First-principles data

We ran r2SCAN with the coupling to phonons on Sc6N5 [C2/m] and found that its linear specific heat coefficient at the r2SCAN level is 6.10 mJ/(mol K²).

We ran DFT-r2SCAN on MgZn2TeO6 [C2/c] (at 600 K) and found that its median phonon mean free path for heat conduction is 14 nm, its median phonon group velocity (heat-carrying modes) is 2.8 km/s and its thermal-conductivity-weighted median phonon lifetime is 4.6 ps.